Calculations on tetragonal Ni6SiAs in #123 with DFT-HSE06 yield a frequency of the lowest Γ-point optical mode (negative values denote imaginary frequencies) of 118.2 cm⁻¹.

With DFT-PBEsol, we obtain for tetragonal Hf4CN in #109 a frequency of the lowest Γ-point optical mode (negative values denote imaginary frequencies) of 43.49 cm⁻¹.

Calculations on monoclinic ordered Cd0.25Hg0.5Zn0.25S in #8 (under uniaxial strain of -1.5% in the [100] direction) with Stillinger-Weber (force field) yield a frequency of the lowest Γ-point optical mode (negative values denote imaginary frequencies) of 62.83 cm⁻¹.

Calculations on orthorhombic MgAgLa2 in #38 (cell parameters taken from Sr2AgMg) with DFT-r2SCAN yield a frequency of the lowest Γ-point optical mode (negative values denote imaginary frequencies) of 41.64 cm⁻¹.

Calculations on monoclinic Li2Ge2Se3 in #12 with PET-MAD-S 1.6 (machine-learned potential) yield a frequency of the lowest Γ-point optical mode (negative values denote imaginary frequencies) of -77.91 cm⁻¹.

With PET-MAD-S 1.6 (machine-learned potential), we obtain for monoclinic magnesium sesquicarbide in #12 a frequency of the lowest Γ-point optical mode (negative values denote imaginary frequencies) of 220.2 cm⁻¹.

With DFT (LDA), we obtain for Li2H4O2BrI in Pmm2 (-1% uniaxial strain along [001]) a frequency of the lowest Γ-point optical mode (negative values denote imaginary frequencies) of 48.04 cm⁻¹, an average electronic part of the relative permittivity of 3.412 and a mean long-wavelength refractive index of 1.847.

With DFT-HSE06, we obtain for cubic AlSrO3 in #221 a frequency of the lowest Γ-point optical mode (negative values denote imaginary frequencies) of 202.1 cm⁻¹.

With DFT (LDA), we obtain for trigonal NbZnF6 in #149 (remark: doubtful: a missing or small moment may come from starting with too little spin, or none) a frequency of the lowest Γ-point optical mode (negative values denote imaginary frequencies) of 103.7 cm⁻¹.

Calculations on rhombohedral Al3NiW2 in #166 (under uniaxial strain of -4.5% in the [0001] direction) with CHGNet 0.3.0 (machine-learned potential) yield a frequency of the lowest Γ-point optical mode (negative values denote imaginary frequencies) of -69.33 cm⁻¹.

With DFT-HSE06, we obtain for orthorhombic Al2Ga3V3 in #47 a frequency of the lowest Γ-point optical mode (negative values denote imaginary frequencies) of 118.1 cm⁻¹.

Calculations on Nb2CoAl8 in P4/mmm with DFT-PBEsol yield a frequency of the lowest Γ-point optical mode (negative values denote imaginary frequencies) of 119.3 cm⁻¹, a basal-plane resistivity due to electron-phonon scattering at 300 K of 33.32 uOhm cm, a phonon-limited electrical resistivity ρc at 300 K of 52.08 uOhm cm, an electron-phonon coupling constant λ of 0.787 and an electron mean free path λ (300 K) of 4.113 nm.

With PET-OMAD-S (machine-learned potential), we obtain for tetragonal ZnAl2GeN4 in #82 a frequency of the lowest Γ-point optical mode (negative values denote imaginary frequencies) of 188.6 cm⁻¹.

Calculations on Al3PSb2 in P3m1 with DFT-r2SCAN yield a frequency of the lowest Γ-point optical mode (negative values denote imaginary frequencies) of 36.34 cm⁻¹.

With HSE06+D3(BJ), we obtain for trigonal mercury oxide in #154 (biaxially strained by +1.5% in the (11-20) plane) a frequency of the lowest Γ-point optical mode (negative values denote imaginary frequencies) of 37.07 cm⁻¹.

With PET-OMat-S (machine-learned potential), we obtain for orthorhombic PdB in #63 (remark: doubtful: it relaxed to a cell whose proportions differ from the given one's by over 8%) a frequency of the lowest Γ-point optical mode (negative values denote imaginary frequencies) of -103.1 cm⁻¹.